Computed values

| crystal | space group | system | functional | remark | result |
|---|---|---|---|---|---|
| LiV4TlC42S8 | P3 | - | r2SCAN | - | volumetric mass density 2.74 g/cm3; energy above the lowest-energy combination of other phases 20 meV/atom; cohesive energy E_c 6.80 eV/atom; density of states at the Fermi level 0.07 per eV per atom |
| Li2PbThSe4 | P2/m | - | r2SCAN + spin-orbit coupling | - | magnitude of the valence-band spin splitting 0.00 meV; valence-band spin-splitting strength α_v 0.00 eV Å; conduction band spin-splitting energy 0.00 meV; linear spin-splitting coefficient of the conduction band 0.00 eV Å |
| LiSmGe2 | Pnma | - | r2SCAN | - | elastic stiffness C44 54.1 GPa; elastic stiffness C55 40.1 GPa; elastic stiffness C66 62.8 GPa |
| Hf7ZrO16 | P-1 | Fe on Hf's site, site 2i at 0.33 0.59 0.47 | r2SCAN with HSE06 band edges | further charges may be stable | (+1/0) level's depth below the conduction band minimum 4.56 eV; (0/-1) level's depth below the conduction band minimum 4.44 eV; (-1/-2) level relative to the valence band maximum 3.65 eV; (-1/-2) level's depth below the conduction band minimum 1.94 eV |
| SrP | P-62m | - | r2SCAN+rVV10 and r2SCAN | - | largest longitudinal component of the piezoelectric stress tensor in any direction 0.10 C/m²; maximum longitudinal piezoelectric coefficient d_33* 1.9 pC/N; maximum shear piezoelectric charge constant 3.8 pC/N; absolute value of the hydrostatic piezoelectric modulus d_h 0.0 pC/N; highest longitudinal piezoelectric coefficient g 22.4 mV m/N; highest thickness coupling coefficient k_t² 0.1 % |
| LaNi4P12 | Im-3 | - | r2SCAN | - | elastic shear modulus 77.8 GPa; elastic modulus (E) 194 GPa; ν 0.24; volumetric mass density 4.99 g/cm3; bulk modulus (K) 126 GPa; universal anisotropy factor A_U 0.00 |
| CrRu2 | C2/m | - | r2SCAN | - | Cr 3d orbital occupancy per atom 4.9; DOS-weighted average of E − E_F over occupied Cr 3d states -2.12 eV; Ru 4d orbital occupancy per atom 7.2; DOS-weighted average of E − E_F over occupied Ru 4d states -3.00 eV |
| Zr2RuPdSb2 | I-42d | - | r2SCAN | - | root-mean-square displacement of Zr along one axis at 298 K 0.065 Å; root-mean-square displacement of Ru along one axis at 298 K 0.063 Å; root-mean-square displacement of Pd along one axis at 298 K 0.069 Å; root-mean-square displacement of Sb along one axis at 298 K 0.066 Å |